monoclinic Bi2SSeTe (space group Pm, monoclinic) was studied in MVS, where its theoretical band gap equals 0.90 eV.
orthorhombic K2AuTaS4 (space group Fddd, orthorhombic) was studied in r²SCAN+rVV10, where its energy above the convex hull equals 36 meV/atom, its E_coh per atom equals 4.42 eV atom⁻¹, its crystallographic density D_x equals 4.56 g cm⁻³ and its formation energy E_f calculated with spin–orbit coupling (SOC) equals -1.125 eV atom⁻¹.
Within HSE06 hybrid DFT, monoclinic Sr3Zn3SeTeS4 (space group C2, monoclinic) is found to have an average distance from the Zn site to its 6 nearest neighbors of 2.836 Å.
Fe3OF5 (space group C2/m) was studied in r²SCAN+U shifted to the HSE06 gap, where its refractive index extrapolated to infinite wavelength equals 1.73, its electronic contribution to the dielectric constant equals 3.01, its RI at 589 nm equals 1.81, its Δn (long-wavelength limit) equals 0.128, its Δn at 589 nm equals 0.178 and its E_onset (direct absorption, α = 1/μm) equals 2.29 eV.
Hf2FeZn (space group P4/mmm) was studied in r2SCAN meta-GGA, where its interband contribution to ε_2 at 3 eV equals 18 and its interband contribution to ε_2 at 5 eV equals 10.
BaSrEuBiO6 (space group P-1) was studied in r2SCAN meta-GGA, where its principal EFG component V_zz at the Ba site equals -6.29 ×10²¹ V/m², its η_Q(Ba) equals 0.30, its Ba quadrupolar coupling magnitude equals 35.9 MHz, its highest zero-field quadrupole resonance frequency of the Ba nuclei equals 18.2 MHz, its principal EFG component V_zz at the Sr site equals -6.11 ×10²¹ V/m² and its η_Q(Sr) equals 0.21.
Within GGA-PBEsol, cubic Ba3MgTe4 (space group Pm-3m, cubic) is found to have a bulk elastic modulus of 34 GPa.
Within HSE06 hybrid DFT, the (0001) surface of VFe4AlSi2 (space group R-3m) (ending in Fe over Si, from the bulk band edges) is found to have a surface ionization potential (IP) of 3.93 eV.
Within r2SCAN meta-GGA, monoclinic YLuTa2O8 (space group C2, monoclinic) is found to have an a-axis lattice constant of 6.965 Å, a b of 10.91 Å, a unit-cell parameter c of 5.052 Å and a lattice parameter β (conventional cell) of 130.8 degrees.
Within r²SCAN+rVV10, a-Zr–Ba–O–N (28.4 at.% Zr, 9.5 at.% Ba, 54.1 at.% O and 8.1 at.% N) (remark: a learned potential made the glass) is found to have an ion-clamped dielectric constant of 4.60 and a total static dielectric constant of 22.6.
Within r2SCAN meta-GGA, rhombohedral Ti3Nb3Pt2 (space group R32, rhombohedral) is found to have an interband contribution to ε_2 at 3 eV of 13 and an interband contribution to ε_2 at 5 eV of 13.
cubic ScWTc2 (space group Fm-3m, cubic) was studied in r²SCAN+DMFT at 600 K with a fixed double counting, where its minimum of the magnetic-ion character at the VBM and at the CBM (DMFT, 0 if gapless or if the gap is set by a wide band) equals 0.00 %.
Within WC, rhombohedral MnSe (space group R-3m, rhombohedral) is found to have a theoretical band gap of 0.33 eV. Measurements on MnSe (NaCl type, Fm-3m) find a band gap of 2.5 eV.
Within r2SCAN meta-GGA, monoclinic NdSmO2(O2) (space group Cm, monoclinic) is found to have a b-axis hole effective mass of 0.93 m_e, an effective mass of holes at 13° to the bc-plane normal of 1.6 m_e and a hole effective mass at 13° from the c axis of 3.8 m_e.
Within r2SCAN meta-GGA, tetragonal TiFe2Ni (space group P4/mmm, tetragonal) is found to have an average Bader charge of Ti of 1.33 e, an average Bader charge of Fe of -0.25 e and an average Bader charge of Ni of -0.83 e.
Within r2SCAN meta-GGA, rhombohedral HfGe(BO3)2 (space group R-3, rhombohedral) is found to have an energy above the convex hull of 149 meV/atom, an E_coh per atom of 6.52 eV atom⁻¹, a crystallographic density D_x of 5.50 g cm⁻³ and a formation energy E_f calculated with spin–orbit coupling (SOC) of -2.554 eV atom⁻¹.
Within r2SCAN meta-GGA, orthorhombic Ca6Al2Sn (space group Immm, orthorhombic) is found to have a bandgap calculated with spin–orbit coupling (SOC) of 0.00 eV.
rhombohedral Sr3V2O8 (space group R-3m, rhombohedral) ((10-10) in-plane biaxial strain of +1.5%) was studied in r2SCAN meta-GGA, where its frequency of the lowest Γ-point optical mode (negative values denote imaginary frequencies) equals -70.47 1/cm, its mean high-frequency relative permittivity equals 3.562 and its n_∞ (orientational average) equals 1.887.
Mg30NbVO32 (space group P4/mmm) was studied in r²SCAN+U, where its magnetization M equals 0.00 Bohr magnetons per atom.
Holes in Ca2ZnN2 (space group I4/mmm) was studied in HSE06 + SOC, where its (S²σ/τ)_max at T = 300 K equals 12 ×10¹⁰ W/(m K² s), its (S²σ/τ)_max at T = 600 K equals 31 ×10¹⁰ W/(m K² s) and its (S²σ/τ)_max at T = 900 K equals 48 ×10¹⁰ W/(m K² s).
LiIrF6 (space group R-3) was studied in r2SCAN meta-GGA, where its principal EFG component V_zz at the Li site equals -0.05 ×10²¹ V/m², its Li quadrupolar coupling magnitude equals 0.049 MHz, its highest zero-field quadrupole resonance frequency of the Li nuclei equals 0.025 MHz, its principal EFG component V_zz at the F site equals 18.4 ×10²¹ V/m² and its η_Q(F) equals 0.40.
monoclinic LiFeP2O7 (space group P2_1, monoclinic) was studied in r²SCAN+U, where its splitting between the top valence band and the next same-spin band equals 0.01 eV.
triclinic Ge3Si13 (space group P1, triclinic) was studied in r2SCAN meta-GGA, where its elastic stiffness constant C11 equals 189 GPa, its elastic stiffness constant C12 equals 47.8 GPa, its elastic stiffness constant C13 equals 40.2 GPa, its elastic stiffness constant C22 equals 184 GPa, its elastic stiffness constant C23 equals 45.0 GPa and its elastic stiffness constant C33 equals 192 GPa.
Within r2SCAN meta-GGA, rhombohedral CaY2Sc (space group R3m, rhombohedral) is found to have a Re ε_r at 633 nm wavelength of -5.1 and an ε″(633 nm) of 17.